Formula; Space group; Theory; Y-projected ⟨ω_ph⟩ [cm^-1]; Ge-projected ⟨ω_ph⟩ [cm^-1]
orthorhombic YGe2; Cmmm, No. 65; DFT-r2SCAN; 130; 138